{"compound": "V2NbMoC3", "space_group": "R3m", "method": "r2SCAN", "phonon-limited resistivity at 300 K [μΩ cm]": 59.1}
{"compound": "Y3GaN", "space_group": "Pm-3m", "system": "under uniaxial strain of +0.8% in the [001] direction", "method": "r2SCAN", "phonon-limited resistivity at 300 K [μΩ cm]": 27.6}
{"compound": "PtZn3", "space_group": "P-6m2", "method": "r2SCAN", "phonon-limited resistivity at 300 K [μΩ cm]": 9.1}
{"compound": "Sc2Ge", "space_group": "P4/nmm", "system": "fixed Ti2Ge cell", "method": "PBEsol", "phonon-limited resistivity at 300 K [μΩ cm]": 43.1}
{"compound": "Cu", "system": "[001]–[110] shear strain: +5.4%", "method": "r2SCAN", "phonon-limited resistivity at 300 K [μΩ cm]": 1.7, "experiment": "unstrained Cu (Fm-3m): resistivity 1.673 μΩ cm (DC)"}
{"compound": "V2Pd", "space_group": "P4/nmm", "method": "PBEsol", "phonon-limited resistivity at 300 K [μΩ cm]": 21.9}
{"compound": "Pt6InGe", "space_group": "I-42m", "method": "PBEsol", "remark": "doubtful", "phonon-limited resistivity at 300 K [μΩ cm]": 48.3}
{"compound": "LiPdIn2", "space_group": "Fm-3m", "method": "r2SCAN", "phonon-limited resistivity at 300 K [μΩ cm]": 9.6}
{"compound": "Ti5HgB8", "space_group": "R-3m", "method": "r2SCAN", "phonon-limited resistivity at 300 K [μΩ cm]": 20.8}
{"compound": "WRh5", "space_group": "P-62m", "method": "r2SCAN", "phonon-limited resistivity at 300 K [μΩ cm]": 16.6}
{"compound": "Hf3GeN", "space_group": "Cmcm", "method": "r2SCAN", "phonon-limited resistivity at 300 K [μΩ cm]": 35.5}
{"compound": "HfGe2", "space_group": "Fddd", "system": "fixed TiGe2 cell", "method": "PBEsol", "phonon-limited resistivity at 300 K [μΩ cm]": 9.5, "experiment": "unstrained HfGe2 (Cmcm): resistivity 58.7 μΩ cm"}
{"compound": "La3ScO", "space_group": "Pm-3m", "method": "r2SCAN", "phonon-limited resistivity at 300 K [μΩ cm]": 30.3}
{"compound": "BaPtGe3", "space_group": "I4mm", "method": "PBEsol+SOC", "phonon-limited resistivity at 300 K [μΩ cm]": 21.0}
{"compound": "Mg3Au2Ag", "space_group": "P4/mmm", "system": "on the lattice of Mg3Ir2Ag", "method": "r2SCAN", "phonon-limited resistivity at 300 K [μΩ cm]": 3.8}
{"compound": "Au5Cd", "space_group": "P-62m", "method": "PBEsol", "phonon-limited resistivity at 300 K [μΩ cm]": 4.4}